Formula & Symmetry & Theory & Result \\
\hline
RbLiCdCl4 & P21/m & r²SCAN+rVV10 shifted to the HSE06 gap & refractive index at 589 nm (along b) 1.72; refractive index at 589 nm (at 40° from c) 1.73; refractive index at 589 nm (at 49° from a) 1.77 \\
Tl₅Se₂Cl & P4/ncc & r²SCAN+rVV10 shifted to the HSE06 gap & refractive index at 589 nm (across c) 4.23; refractive index at 589 nm (along c) 4.31 \\
TlGeVI6 & P312 & r²SCAN+U+rVV10 shifted to the HSE06 gap & refractive index at 589 nm (across c) 2.55; refractive index at 589 nm (along c) 2.57 \\
RbZnRuBr₆ & P312 & r²SCAN+rVV10 shifted to the HSE06 gap & refractive index at 589 nm (across c) 1.93; refractive index at 589 nm (along c) 1.96 \\
La₃MgTi₄O₁₂ & P1 & r²SCAN+U shifted to the HSE06 gap & refractive index at 589 nm (at 40° from a) 2.26; refractive index at 589 nm (at 9° from c) 2.56; refractive index at 589 nm (at 38° from b) 2.60 \\
Na₃MgIn₃Br₈ & R3̄m & r²SCAN+rVV10 shifted to the HSE06 gap & refractive index at 589 nm (across c) 2.02; refractive index at 589 nm (along c) 2.12 \\
In₁₂Ga₄Rh₂O₁₅ & Pmn2₁ & r²SCAN shifted to the HSE06 gap & refractive index at 589 nm (along a) 2.71; refractive index at 589 nm (along b) 2.96; refractive index at 589 nm (along c) 3.05 \\
C15H15ClN2O3 & P-1 & r²SCAN+rVV10 shifted to the HSE06 gap & refractive index at 589 nm (at 21° from b) 1.63; refractive index at 589 nm (at 39° from c) 1.75; refractive index at 589 nm (at 46° from a) 1.94 \\
YAg₂BiS₄ & P2/m & r²SCAN shifted to the HSE06 gap & refractive index at 589 nm (nearly perpendicular to the bc plane) 3.40; refractive index at 589 nm (along b) 3.70; refractive index at 589 nm (at 8° from c) 3.75 \\
Gd₆CrSi₂S₁₄ & P1 & r²SCAN shifted to the HSE06 gap & refractive index at 589 nm (at 57° from a) 2.47; refractive index at 589 nm (at 45° from b) 2.58; refractive index at 589 nm (at 28° from c) 2.66 \\
RbLi₂TeI & I4mm & r²SCAN+rVV10 shifted to the HSE06 gap & refractive index at 589 nm (across c) 2.06; refractive index at 589 nm (along c) 2.08 \\
manganese(III) arsenate & Pnma & r²SCAN+U shifted to the HSE06 gap & refractive index at 589 nm (along a) 2.05; refractive index at 589 nm (along b) 2.05; refractive index at 589 nm (along c) 1.93 \\